| Formula | Symmetry | Case | Functional | PBEsol mean lattice thermal conductivity κ_L at 300 K [W/m·K] |
|---|---|---|---|---|
| hexagonal BaN2Th | P63/mmc | temperature: 300 | Boltzmann equation in PBEsol | 4.34 |